Calculated properties

Q: What does r²SCAN give for Ba₁₁O₂₄Os₄ in I4₁/a?
A: The volume of the unit cell (Z = 4) is 2512 Å³.

Q: What does vdW-DF-cx give for LiPtIn2 in Fm-3m?
A: The unit cell volume (16 atoms) is 286.1 Å³ and the volume per atom is 17.88 Å³.

Q: What does r2SCAN+rVV10 give for Ba8Ag7InTe8F8 in I-4m2?
A: The unit cell volume (Z = 2) is 1613 Å³.

Q: What does r²SCAN give for FePt₁₅Zn₄ in P4/mmm?
A: The unit cell volume is 295.0 Å³, the number of formula units Z is 1 and the volume per atom is 14.75 Å³.

Task: estimate the r2SCAN+rVV10 result for iron thiogallate in P-3m1.
Answer: cell volume 139.7 Å³ and number of formula units Z 1

Q: What does SevenNet-0 (machine-learned potential) give for CrCu₅ in C2/m?
A: The conventional cell volume is 144.3 Å³ and the number of formula units Z is 2.

Q: What does HSE06 give for Nb4Mo3Ni in Pmmm?
A: The unit cell volume is 127.8 Å³ and the number of atoms in the cell is 8.

Task: estimate the MS2 result for aluminum in P6/mmm.
Answer: unit cell volume (3 atoms) 50.86 Å³ and volume per atom 16.95 Å³

Task: estimate the PBE result for hafnium orthosilicate in I-4m2.
Answer: unit cell volume 138.1 Å³, number of formula units Z 2 and volume per atom 11.50 Å³

Task: estimate the r²SCAN result for Al₂Ga₂Yb in I4/mmm.
Answer: conventional cell volume (Z = 2) 190.3 Å³

Q: What does r2SCAN+rVV10 give for Ag₂HgS₄Ti in Pmn2₁?
A: The volume of the unit cell is 368.0 Å³ and the number of formula units Z is 2.

Q: What does r2SCAN+D3(BJ) give for 2H-tin(IV) sulfide in P-3m1?
A: The cell volume V (Z = 1) is 68.92 Å³ and the volume per atom is 22.97 Å³.

Task: estimate the r²SCAN result for BiO₆RhRu in Cc.
Answer: unit cell volume 421.2 Å³ and number of formula units Z 4

Task: estimate the rev-vdW-DF2 result for Ir₂Mg₂NbTiZn₂ in P-4m2.
Answer: unit-cell volume 123.8 Å³ and number of formula units Z 1

Task: estimate the revPBE result for B2 RuAl in Pm-3m.
Answer: volume of the conventional unit cell 27.41 Å³, number of formula units Z 1 and volume per atom 13.71 Å³

Task: estimate the PET-MAD-S 1.6 (machine-learned potential) result for AgCaTe₃Y in Cmcm.
Answer: volume of the unit cell 712.9 Å³, number of atoms in the cell 24 and volume per atom 29.70 Å³